Computed values

PBEsol predicts that ThCr2Si2-type Ir2LaSi2 has a conventional cell volume (Z = 2) of 172.5 Å³ and a volume per atom of 17.25 Å³.
optB86b-vdW predicts that anatase titanium(IV) oxide has a conventional cell volume of 137.4 Å³ and a number of atoms in the cell of 12.
r2SCAN+D4 gives GaGeTe (R-3m) a conventional cell volume (hexagonal axes, Z = 6) of 501.1 Å³.
rVV10 predicts that Ge2V2Te5 (P3m1, trigonal) has a conventional cell volume of 496.4 Å³ and a number of atoms in the cell of 18.
PBEsol gives SrNi2SiGe (I4mm) a conventional cell volume of 167.2 Å³ and a number of atoms in the cell of 10.
PBE+D3(BJ) predicts that lanthanum diiodide (I4/mmm, tetragonal) has a conventional cell volume (Z = 2) of 208.8 Å³.
r2SCAN predicts that Au3PtNb12 (Pmmm, orthorhombic) has a conventional cell volume (16 atoms) of 282.2 Å³.
mBEEF gives Ba3SiS5 (I4/mcm) a conventional cell volume (Z = 4) of 997.0 Å³ and a volume per atom of 27.69 Å³.
PBE0 predicts that Sn5SSeTe3 (Cm, monoclinic) has a conventional cell volume of 611.8 Å³, a number of formula units Z of 2 and a volume per atom of 30.59 Å³.
HSE06 gives Fe9O10 (P-1, triclinic) a conventional cell volume of 195.7 Å³ and a number of formula units Z of 1.
r2SCAN+rVV10 predicts that TaAg2SbO6 (Fmmm, orthorhombic) has a conventional cell volume of 631.6 Å³, a number of atoms in the cell of 40 and a volume per atom of 15.79 Å³.
r2SCAN predicts that Mn2GeC (P63/mmc, hexagonal) has a conventional cell volume (8 atoms) of 89.76 Å³.
LDA predicts that Si5Se7 (C2/m, monoclinic) has a conventional cell volume (Z = 2) of 482.2 Å³.
LAK gives KZn4P3 (R-3m) a conventional cell volume (hexagonal axes) of 493.7 Å³ and a number of formula units Z of 3.
PBEsol predicts that Mn2WNb (Fm-3m, cubic) has a conventional cell volume of 215.3 Å³ and a number of formula units Z of 4.
PET-OMat-S (machine-learned potential) gives PdLaSb2 (P4/nmm, tetragonal) a conventional cell volume (Z = 2) of 208.0 Å³.
r2SCAN gives Al2Ir3Mo (P4/mmm, tetragonal) a conventional cell volume (Z = 1) of 83.10 Å³.
PBEsol gives LaPtAlO6 (P312) a conventional cell volume (Z = 1) of 115.2 Å³ and a volume per atom of 12.80 Å³.
PET-OMAD-S (machine-learned potential) predicts that WTaZr (Imma, orthorhombic) has a conventional cell volume of 222.4 Å³ and a number of formula units Z of 4.
r2SCAN predicts that Ca6SnSiNF (F-43m) has a conventional cell volume of 900.2 Å³ and a number of formula units Z of 4.
r2SCAN predicts that Pd4Co4W (Cm, monoclinic) has a conventional cell volume (18 atoms) of 239.1 Å³ and a volume per atom of 13.29 Å³.
PET-MAD-S 1.6 (machine-learned potential) gives K2GeSnBi2 (P3m1, trigonal) a conventional cell volume of 217.8 Å³ and a number of formula units Z of 1.
r2SCAN gives Mg2Y3Ca2 (Cmmm, orthorhombic) a conventional cell volume of 461.9 Å³, a number of atoms in the cell of 14 and a volume per atom of 32.99 Å³.
r2SCAN gives NpSe (Fm-3m) a conventional cell volume (Z = 4) of 200.5 Å³.
revTPSS predicts that zinc blende boron monophosphide (F-43m, cubic) has a conventional cell volume (Z = 4) of 92.88 Å³.
HSE06 predicts that TiSc2O (P63/mmc, hexagonal) has a conventional cell volume of 126.9 Å³ and a number of atoms in the cell of 8.
AM05 predicts that Ni2TeSe6 (P-31m, trigonal) has a conventional cell volume (9 atoms) of 177.5 Å³.
r2SCAN predicts that TiSnF6 (C2/c) has a conventional cell volume (Z = 4) of 471.0 Å³.
r2SCAN gives LaAgN (P4/nmm) a conventional cell volume (Z = 2) of 140.8 Å³.
PBEsol gives GaAsO4 (Cmmm) a conventional cell volume (12 atoms) of 115.7 Å³.
r2SCAN predicts that cristobalite silicon(IV) oxide (P41212, tetragonal) has a conventional cell volume of 171.8 Å³, a number of atoms in the cell of 12 and a volume per atom of 14.31 Å³.
SevenNet-0 (machine-learned potential) predicts that Al6Ni2Co (I4/mmm, tetragonal) has a conventional cell volume (Z = 2) of 268.5 Å³ and a volume per atom of 14.92 Å³.